Computed values

r²SCAN+rVV10 with HSE06 band edges gives an interstitial hydrogen atom in AlInTe3 (space group Cc, #9) a charge-state transition level (+/-) referenced to the VBM of 0.81 eV and a charge-state transition level (+/-) under the CBM of 0.80 eV.
r²SCAN+U predicts that NpB3F12 (space group P6_3/m, #176) has a Np 6d orbital occupancy per atom of 0.9, a VBM-referenced center of mass of the occupied Np 6d partial DOS of -7.17 eV, a Np 5f orbital occupancy per atom of 4.1, a VBM-referenced center of mass of the occupied Np 5f partial DOS of -0.12 eV, a B 2p orbital occupancy per atom of 0.8 and a VBM-referenced center of mass of the occupied B 2p partial DOS of -8.04 eV.
DFT-r2SCAN predicts that Al2Ir3Mo (space group P4/mmm, #123) has a dip position in the reflection spectrum of 430 nm and a reflectance at the local minimum of the reflection spectrum of 49 %.
r²SCAN+rVV10 gives C10H8Br2CdCl2N2 (space group P2_1/c, #14) a bromine electric field gradient (Vzz) of 76.8 ×10²¹ V/m², a Br quadrupolar asymmetry parameter ηQ of 0.07, a magnitude of e²qQ/h at the Br site of 573 MHz, a position of the highest-frequency peak in the bromine NQR spectrum of 287 MHz, a chlorine electric field gradient (Vzz) of -6.29 ×10²¹ V/m² and a Cl quadrupolar asymmetry parameter ηQ of 0.18.
DFT-r2SCAN predicts that Ga5RuCo4 (space group P4/mmm, #123) has an elastic stiffness C11 of 274 GPa, an elastic stiffness C12 of 122 GPa, an elastic stiffness C13 of 131 GPa, an elastic stiffness C33 of 301 GPa, an elastic stiffness C44 of 116 GPa and an elastic stiffness C66 of 119 GPa.
r²SCAN+rVV10 predicts that Bi3Gd5 (space group Pnma, #62) has an average atomic basin volume of gadolinium from Bader analysis of 23.2 Å^3 and an average atomic basin volume of bismuth from Bader analysis of 41.4 Å^3.
r²SCAN+rVV10 gives TlP2 (space group P2_1/c, #14) an effective hole mass along a direction 16° from the a axis of 0.22 m0, a hole effective mass along the b axis of 0.23 m0 and a hole effective mass at 16° from the c* axis of 5.6 m0.
DFT-HSE06 gives Cr on Y's site in YBO2Se (space group Cmc21) a charge-state transition level (2+/0) referenced to the VBM of 0.01 eV, a charge-state transition level (2+/0) under the CBM of 3.28 eV, a charge-state transition level (0/-) referenced to the VBM of 1.41 eV and a charge-state transition level (0/-) under the CBM of 1.87 eV.
r²SCAN+rVV10 gives NbAgCs2S4 (space group Fddd, #70) a nearest-neighbour bond length d(Nb–S) of 2.30 angstrom, a nearest-neighbour bond length d(Ag–S) of 2.53 angstrom and a nearest-neighbour bond length d(Cs–S) of 3.53 angstrom.
DFT-r2SCAN predicts that a randomly mixed alloy of MgSi0.875Ge0.125P2 (space group I-42d, #122) has a ΔH_mix of 0.3 meV per atom, an Ω (regular solution model) of 0.013 eV per shared site, a calculated density of 2.37 g/cm^3 and a relative excess volume V^E/V_Vegard of 0.0 %.
DFT-r2SCAN predicts that Al2Au2MgCa (space group P-3m1, #164) has an Au 5d orbital occupancy per atom of 9.7, a centre of gravity of the occupied Au 5d states with respect to the Fermi energy of -5.50 eV, an Al 3p orbital occupancy per atom of 2.9 and a centre of gravity of the occupied Al 3p states with respect to the Fermi energy of -2.99 eV.
r²SCAN+U gives Mn2NbV3O12 (space group P1) an elastic stiffness C45 of -3.7 GPa, an elastic stiffness C46 of -2.0 GPa and an elastic stiffness C56 of 6.8 GPa.
r²SCAN + spin-orbit coupling gives VCr2AlS6 (space group R3, #146) a spin magnetization of 0.54 T.
DFT-r2SCAN predicts that Ir2NdB2 (space group Fddd, #70) has a phonon cutoff frequency of 811 1/cm.
DFT-r2SCAN predicts that strontium nitride fluoride (Sr2NF) (space group Fd-3m, #227) has an E_form of -2.1 eV per atom.
DFT-r2SCAN predicts that RhMgSb (space group F-43m, #216) has a calculated density of 6.94 g/cm^3, an energy above the convex hull of competing phases of 29 meV per atom, a cohesive energy of the solid of 3.80 eV per atom and a DOS(EF) of 0.56 per eV per atom.
DFT-HSE06 gives ordered SrI0.5Br1.5 (space group P-4m2, #115) a calculated band gap of 4.7 eV.
r²SCAN with HSE06 band edges gives interstitial cobalt in CoBO3 (space group R-3c, #167) (remark: further charges may be stable) a charge-state transition level (3+/2+) referenced to the VBM of 0.56 eV, a charge-state transition level (3+/2+) under the CBM of 2.71 eV, a charge-state transition level (2+/+) referenced to the VBM of 1.78 eV, a charge-state transition level (2+/+) under the CBM of 1.49 eV, a charge-state transition level (+/0) referenced to the VBM of 1.86 eV and a charge-state transition level (+/0) under the CBM of 1.41 eV.
DFT-r2SCAN gives RhCo2Ti (space group P4/mmm, #123) a K0 of 241 GPa.
DFT-r2SCAN gives Nd3NaGeS7 (space group P6_3, #173) a Nd 5d orbital occupancy per atom of 1.7, a Ge 4s orbital occupancy per atom of 1.2, a VBM-referenced center of mass of the occupied Ge 4s partial DOS of -9.88 eV, a Ge 4p orbital occupancy per atom of 2.1, a S 3p orbital occupancy per atom of 4.7 and a VBM-referenced center of mass of the occupied S 3p partial DOS of -1.92 eV.
DFT-HSE06 predicts that a chlorine substitutional on oxygen in brannerite-type zinc metavanadate (site 4i at 0.35 0 0.89) has a charge-state transition level (+/0) referenced to the VBM of 2.11 eV and a charge-state transition level (+/0) under the CBM of 1.88 eV.
LAK gives WC-type zirconium monotelluride (-2.4% uniaxial strain along [11-20]) a density of states within about 0.2 eV of the Fermi energy of 0.126 states/eV per atom.
r²SCAN+U gives NiCuTeO6 (space group P4_2nm, #102) a ρλ along the worst axis of 720 ×10⁻¹⁶ Ω m² and a transport spin polarization of -100 %.
r²SCAN+rVV10 predicts that La4As3Se (space group I4/mmm, #139) (remark: metallic, and in good metals electrons carry most of the heat) has a ratio of bulk modulus to shear modulus of 1.67, a longitudinal speed of sound of 4.65 km/s, a shear wave velocity of 2.69 km/s, a mean sound velocity vm of 2.98 km/s, a Debye temperature θD of 289 K and a minimum phonon thermal conductivity of 0.59 W/(m·K).